Calculated properties

| compound | symmetry | method | result | experimental value |
|---|---|---|---|---|
| tetragonal Hf1 In4 Sc5 | P4/mmm | r2SCAN | DOS at the Fermi level (SOC included) 0.57 per eV per atom | - |
| tetragonal Au2 Ga2 Sr1 | I4/mmm | r2SCAN | DOS at the Fermi level (SOC included) 0.46 per eV per atom | - |
| tetragonal B2 Ru5 V1 W2 | P4/mbm | r2SCAN | DOS at the Fermi level (SOC included) 0.38 per eV per atom; atomisation energy per atom including spin-orbit effects 6.53 eV per atom | - |
| Sr3Pt4Zn4 | Immm | r2SCAN | DOS at the Fermi level (SOC included) 0.41 per eV per atom | - |
| monoclinic Au2 Si4 Sr3 | C2/m | r2SCAN | DOS at the Fermi level (SOC included) 0.40 per eV per atom | - |
| hexagonal Ag1 Au3 Mg5 | P63/mcm | r2SCAN | DOS at the Fermi level (SOC included) 0.26 per eV per atom | - |
| tetragonal Ir4 Ni1 | I4/m | r2SCAN | DOS at the Fermi level (SOC included) 1.09 per eV per atom; atomisation energy per atom including spin-orbit effects 6.02 eV per atom | - |
| orthorhombic O2 Pb1 | Pnma | r2SCAN | DOS at the Fermi level (SOC included) 0.015 per eV per atom | - |
| cubic Mn1 Ru1 Ta1 Ti1 | F-43m | r2SCAN | DOS at the Fermi level (SOC included) 0.24 per eV per atom; atomisation energy per atom including spin-orbit effects 5.81 eV per atom | - |
| orthorhombic Au1 Mg5 Pd6 | Immm | r2SCAN | DOS at the Fermi level (SOC included) 0.20 per eV per atom | - |
| monoclinic Rh1 Si2 Ta2 | C2/m | r2SCAN | DOS at the Fermi level (SOC included) 0.31 per eV per atom; atomisation energy per atom including spin-orbit effects 6.59 eV per atom | - |
| hexagonal HfB2 | - | r2SCAN | DOS at the Fermi level (SOC included) 0.09 per eV per atom; atomisation energy per atom including spin-orbit effects 7.20 eV per atom | cohesive energy 494 kcal/mol (derived from the formation enthalpy) |
| monoclinic Hf1 Nb2 Ti2 | P21/m | r2SCAN | DOS at the Fermi level (SOC included) 0.93 per eV per atom; atomisation energy per atom including spin-orbit effects 5.53 eV per atom | - |
| Au6InAl | C2/m | r2SCAN | DOS at the Fermi level (SOC included) 0.32 per eV per atom | - |
| Ba4TaAs4 | P42/nmc | r2SCAN+rVV10 | DOS at the Fermi level (SOC included) 0.28 per eV per atom | - |
| Sr3Ni2Sn3 | C2/m | r2SCAN | DOS at the Fermi level (SOC included) 0.56 per eV per atom | - |
| Ti2IrCu | P4/mmm | r2SCAN | DOS at the Fermi level (SOC included) 0.86 per eV per atom; atomisation energy per atom including spin-orbit effects 5.45 eV per atom | - |
| tetragonal Al1 Pt1 Ti2 | P4/mmm | r2SCAN | DOS at the Fermi level (SOC included) 0.56 per eV per atom; atomisation energy per atom including spin-orbit effects 5.30 eV per atom | - |
| TaFe2Rh | P4/mmm | r2SCAN | DOS at the Fermi level (SOC included) 0.58 per eV per atom; atomisation energy per atom including spin-orbit effects 5.66 eV per atom | - |
| cubic Bi4 Ca12 N3 S1 | Im-3m | r2SCAN+rVV10 | DOS at the Fermi level (SOC included) 0.15 per eV per atom | - |
| hexagonal Hf3 Rh9 Si2 Y3 | P-62m | r2SCAN | DOS at the Fermi level (SOC included) 0.25 per eV per atom; atomisation energy per atom including spin-orbit effects 6.14 eV per atom | - |
| tetragonal Al2 Fe1 Ir2 Ni1 Ti2 | P-4m2 | r2SCAN | DOS at the Fermi level (SOC included) 0.42 per eV per atom; atomisation energy per atom including spin-orbit effects 5.62 eV per atom | - |
| orthorhombic Cu1 Ga4 Ir1 Sr2 | Amm2 | r2SCAN | DOS at the Fermi level (SOC included) 0.47 per eV per atom | - |
| orthorhombic B4 Hf1 Ta3 | Pmm2 | r2SCAN | DOS at the Fermi level (SOC included) 0.20 per eV per atom; atomisation energy per atom including spin-orbit effects 7.53 eV per atom | - |